DFT results

Q: What does r²SCAN+U shifted to the HSE06 gap give for Ti3NbV2(PO4)6 (R3)?
A: The refractive index extrapolated to infinite wavelength is 1.94, the ε∞ is 3.76, the n(589 nm) is 1.67, the birefringence Δn at long wavelengths is 0.359, the birefringence value (Δn) at λ = 589 nm is 0.181 and the photon energy at which the direct absorption coefficient reaches 1 μm⁻¹ is 1.28 eV.

Task: estimate the r²SCAN result for Rh4Ge3P (No. 6).
Answer: real part of the dielectric constant at a wavelength of 633 nm 15 and Im(ε) at 633 nm 21

Q: What does PET-MAD-S 1.6 (machine-learned potential) give for LiPdAu (Imma) (1 + 1 superlattice)?
A: The ΔHf is -0.33 eV atom⁻¹.

Q: What does r²SCAN give for Er2Au (No. 62)?
A: The average Bader volume per Er atom is 18.8 Å^3 and the average Bader volume per Au atom is 37.7 Å^3.

Q: What does r²SCAN+rVV10 give for Rb3PbMg2Cl9 (No. 164)?
A: The ΔE_hull is 37 meV/atom, the cohesive energy of the solid is 3.51 eV atom⁻¹, the D_calc is 3.31 g/cm³ and the formation enthalpy with spin-orbit coupling is -2.088 eV atom⁻¹.

Task: estimate the r²SCAN with HSE06 band edges result for interstitial O in RbGaCr2O8 (C2/m) (remark: further charges may be stable).
Answer: ZPL (e⁻ capture at q = +1) 2.05 eV, Franck-Condon shift dFC for capture of an electron by a center of charge +1 1.08 eV, Eem (radiative e⁻ capture, initial charge +1) 0.97 eV and emission bandwidth at 300 K for electron capture by a center of charge +1 0.72 eV

Task: estimate the r²SCAN result for langasite-type Sr3Al3NbSi2O14.
Answer: root-mean-square displacement of Sr along one axis at 298 K 0.083 Å, root-mean-square displacement of Al along one axis at 298 K 0.071 Å, root-mean-square displacement of Nb along one axis at 298 K 0.066 Å, root-mean-square displacement of Si along one axis at 298 K 0.069 Å and root-mean-square displacement of O along one axis at 298 K 0.091 Å

Q: What does r²SCAN give for the (10-11) surface of Sc3IrGa3Si2 (P-62m) (ending in Ga over Sc and, on the other side, ending in Sc over Ga)?
A: The mean E_surf is 1.63 J m⁻² and the tensile surface stress averaged over both faces and all in-plane directions is 1.0 N/m.

Task: estimate the r²SCAN result for Sc5CuAu4 (No. 123).
Answer: orbital-resolved DOS at EF for Sc 3d (eV⁻¹ per Sc atom) 0.74, orbital-resolved DOS at EF for Cu 3d (eV⁻¹ per Cu atom) 0.11 and orbital-resolved DOS at EF for Au 5d (eV⁻¹ per Au atom) 0.087

Q: What does r²SCAN give for Rb3HgNp2O9 (No. 164)?
A: The ΔE_hull is 67 meV/atom, the cohesive energy of the solid is 4.77 eV atom⁻¹, the D_calc is 7.38 g/cm³ and the formation enthalpy with spin-orbit coupling is -2.344 eV atom⁻¹.

Q: What does HSE give for the point defect Nd(Hg) in ordered Hg0.5Cd0.5Te (No. 156) (remark: 4f levels left out)?
A: The (1+/0) donor level above the valence band is 0.61 eV and the (1+/0) donor level below the conduction band is 0.00 eV.

Task: estimate the r²SCAN+rVV10 result for Ca2InBi5 (No. 139).
Answer: ΔHf -0.43 eV atom⁻¹

Q: What does r²SCAN+U give for CaZnCoF6 (P-31c)?
A: The computed Eg^dir is 4.08 eV.

Task: estimate the r²SCAN result for Cs2RuO4 (No. 62).
Answer: K/μ 2.27, longitudinal elastic wave velocity (vl) 2.84 km s⁻¹, transverse speed of sound 1.50 km s⁻¹, Debye sound velocity vD 1.67 km s⁻¹, Debye temperature (ΘD) 176 K and κL,min 0.41 W m⁻¹ K⁻¹

Task: estimate the r²SCAN result for LaYPd2Ga2 (P-3m1).
Answer: magnitude of the Ga quadrupole coupling constant 58.2 MHz and frequency of the uppermost Ga NQR line 29.1 MHz

Task: estimate the r²SCAN+U result for BiMg2MnO6 (No. 146).
Answer: 11 component of the elastic stiffness tensor in Voigt notation 276 GPa, 12 component of the elastic stiffness tensor in Voigt notation 109 GPa, 13 component of the elastic stiffness tensor in Voigt notation 96.2 GPa, 33 component of the elastic stiffness tensor in Voigt notation 229 GPa, 44 component of the elastic stiffness tensor in Voigt notation 82.6 GPa and 14 component of the elastic stiffness tensor in Voigt notation 3.0 GPa

Q: What does PBEsol+DMFT at 600 K with a fixed double counting give for In2V3Mo6S18 (No. 2) (double counting: fixed, bands: pbesol, kelvin: 600)?
A: The proportion of states on the magnetic ions at the poorer edge of the DMFT band gap, defined as 0 if the gap is absent or set by a broad band is 0.00 %.

Task: estimate the r²SCAN result for FeIr3Al4 (No. 123).
Answer: unscreened intraband plasma energy 4.85 eV, smallest principal Drude plasma energy ħω_p 4.10 eV, solar absorptance of an opaque sample 49 %, T_vis of a 10 nm film 30 % and mean ε2 over 800–2500 nm (interband only, no Drude term) 13

Task: estimate the r²SCAN+rVV10 result for MgInGaSe4 (No. 82) (remark: without LO-TO splitting).
Answer: highest optical phonon frequency at Γ 290 cm⁻¹

Task: estimate the r²SCAN result for NiGeS (No. 29).
Answer: ΔE_hull 11 meV/atom, cohesive energy of the solid 4.24 eV atom⁻¹ and D_calc 6.11 g/cm³

Q: What does r²SCAN give for Cs3Sr2F7 (No. 139)?
A: The G is 17 GPa and the E-modulus is 43 GPa.

Task: estimate the r²SCAN result for CaPdAu4 (No. 216).
Answer: CIE L* 80, a* (CIELAB colour) 9, CIELAB yellow-blue coordinate b* 0.00 and C*ab 9

Q: What does r²SCAN+U shifted to the HSE06 gap give for MgFeF4 (No. 15)?
A: The photon energy at which the direct absorption coefficient reaches 1 μm⁻¹ is 6.26 eV, the computed absorption threshold measured from the band-gap energy is 2.25 eV, the photon energy at which the direct absorption coefficient reaches 10 μm⁻¹ is 7.97 eV, the α_direct at λ = 589 nm is 0.00 per μm and the ideal solar cell efficiency η (thickness L = 0.5 μm, direct absorption) is 0.0 %.

Q: What does r²SCAN give for CaPd6In6 (Immm)?
A: The width of the hyperbolic region is 0.00 eV and the mean ε2 over 800–2500 nm (interband only, no Drude term) is 37.